DFT results

C14 HfFe$_2$ by PBE → largest atom-resolved magnetic moment 1.84 μ_B, magnetic polarization J 0.83 T, magnitude of the spin polarisation P at the Fermi energy 13 %, energy of the lowest non-ferromagnetic order relative to the ferromagnetic state 46 meV per magnetic atom [measured: HfFe2 (MgCu2 type, Fd-3m): saturation moment per atom = 0.973 μB]
Co$_8$S$_7$ [Amm2, No. 38] by r2SCAN → largest atom-resolved magnetic moment 2.11 μ_B, magnetic polarization J 0.00 T, energy of the lowest non-ferromagnetic order relative to the ferromagnetic state -152.8 meV per magnetic atom
Fe3O4 [C2/m] by HSE06 → largest atom-resolved magnetic moment 3.98 μ_B, magnetic polarization J 0.62 T, energy of the lowest non-ferromagnetic order relative to the ferromagnetic state -178 meV per magnetic atom [measured: Fe3O4 (Fd-3m): ordered moment = 3.82 μB (single crystal, for Fe, 298 K, A (tetrahedral) site, 1.2% Ti, room temperature uncertain); Fe3O4 (inverse spinel, Fd-3m): saturation magnetisation = 0.603 T (saturation)]
Fe2Co4GaSi [P4/mmm] by r2SCAN → largest atom-resolved magnetic moment 3.04 μ_B, magnetic polarization J 1.44 T, magnitude of the spin polarisation P at the Fermi energy 100 %, energy of the lowest non-ferromagnetic order relative to the ferromagnetic state 267 meV per magnetic atom
NiFe$_2$F$_6$ [C2/m, No. 12] by r2SCAN+U → largest atom-resolved magnetic moment 3.46 μ_B, magnetic polarization J 0.67 T, energy of the lowest non-ferromagnetic order relative to the ferromagnetic state -23 meV per magnetic atom
Mn$_4$Rh$_4$IrSb [R3m, No. 160] by r2SCAN+rVV10 → largest atom-resolved magnetic moment 3.89 μ_B, magnetic polarization J 1.46 T, magnitude of the spin polarisation P at the Fermi energy 94 %, energy of the lowest non-ferromagnetic order relative to the ferromagnetic state 25 meV per magnetic atom
YRh$_2$Pb [Fm$\bar{3}$m, No. 225] by r2SCAN → largest atom-resolved magnetic moment 0.41 μ_B, magnetic polarization J 0.13 T, magnitude of the spin polarisation P at the Fermi energy 26 %, energy of the lowest non-ferromagnetic order relative to the ferromagnetic state 16 meV per magnetic atom
Mg2NiCo2O5 [P-1] by r2SCAN+U → largest atom-resolved magnetic moment 2.61 μ_B, magnetic polarization J 0.74 T, energy of the lowest non-ferromagnetic order relative to the ferromagnetic state -33 meV per magnetic atom